Formula & Space group & Method & Magnetic moment per formula unit [μB] \\
\hline
B2 NiAl & Pm$\bar{3}$m & DFT-r2SCAN & 0.00 \\